| formula | symmetry | case | functional | result |
|---|---|---|---|---|
| CsSnF3 | R3c | - | the Bethe-Salpeter equation (on r²SCAN's bands) | binding energy of the lowest singlet exciton by the Bethe-Salpeter equation 1.028 eV; height of the first bright exciton above the lowest singlet 0.000 meV; total oscillator strength of the first bright exciton 6.13 per nm³; best-polarised oscillator strength of the first bright exciton 9.2 per nm³; height of the lowest singlet exciton above the lowest triplet 1060.2 meV |
| NaPF6 (sodium hexafluorophosphate) | No. 146 | gap: HSE06 | the Bethe-Salpeter equation (on r²SCAN's bands) | binding energy of the lowest singlet exciton by the Bethe-Salpeter equation 2.833 eV; height of the first bright exciton above the lowest singlet 930 meV; total oscillator strength of the first bright exciton 0.33 per nm³; height of the lowest singlet exciton above the lowest triplet 337.8 meV |
| Ag2ScInF12 | No. 2 | - | the Bethe-Salpeter equation (on r²SCAN's bands) | binding energy of the lowest singlet exciton by the Bethe-Salpeter equation 1.602 eV; height of the first bright exciton above the lowest singlet 600 meV; total oscillator strength of the first bright exciton 0.96 per nm³; best-polarised oscillator strength of the first bright exciton 2.9 per nm³; height of the lowest singlet exciton above the lowest triplet 506.9 meV |
| SbSBr (antimony sulfobromide) | No. 62 | - | the Bethe-Salpeter equation (on r²SCAN's bands) | binding energy of the lowest singlet exciton by the Bethe-Salpeter equation 0.197 eV; separation of the lowest singlet from the first that isn't dark 53 meV; height of the lowest singlet exciton above the lowest triplet 118.1 meV |